Simulation summary

crystal & space group & method & result \\
\hline
orthorhombic CaB$_{2}$C$_{6}$ & Fmm2, No. 42 & r2SCAN & unit-cell volume 412.2 Å³; number of formula units Z 4 \\
YFe2O4 & R-3m & r2SCAN+rVV10 & volume of the unit cell (hexagonal axes, 21 atoms) 257.2 Å³ \\
trigonal Cd$_{2}$SnS$_{2}$Te & P3m1, No. 156 & r2SCAN & unit cell volume (Z = 1) 188.5 Å³; volume per atom 31.42 Å³ \\
trigonal GeP & P$\bar{3}$m1, No. 164 & rev-vdW-DF2 & volume of the unit cell (Z = 2) 81.20 Å³; volume per atom 20.30 Å³ \\
demicheleite-(Cl) (BiSCl) & - & r2SCAN+D3(BJ) & unit-cell volume 309.0 Å³; number of formula units Z 4; volume per atom 25.75 Å³ \\
monoclinic Cd$_{6}$S$_{2}$SeTe$_{3}$ & Cm, No. 8 & Stillinger-Weber (force field) & cell volume (Z = 2) 711.3 Å³; volume per atom 29.64 Å³ \\
monoclinic MgCd$_{2}$Zn$_{3}$O$_{6}$ & Cm, No. 8 & MACE-MPA-0+D3(BJ) (machine-learned potential) & cell volume V (Z = 2) 321.9 Å³ \\
orthorhombic Tb$_{2}$Al$_{3}$Ge$_{4}$ & Cmce, No. 64 & PBEsol & unit cell volume 679.3 Å³; number of formula units Z 4 \\
tetragonal BaRu$_{2}$Sb$_{2}$ & I4/mmm, No. 139 & r2SCAN & unit-cell volume (Z = 2) 246.5 Å³; volume per atom 24.65 Å³ \\
monoclinic CsGaTe$_{2}$ & C2/c, No. 15 & r2SCAN+rVV10 & conventional cell volume (Z = 4) 634.4 Å³ \\
trigonal PdNi & P$\bar{3}$m1, No. 164 & PBEsol & cell volume V 50.94 Å³; number of formula units Z 2 \\
monoclinic KFeCrO$_{4}$ & Cc, No. 9 & r2SCAN+U & volume of the conventional unit cell (28 atoms) 453.0 Å³; volume per atom 16.18 Å³ \\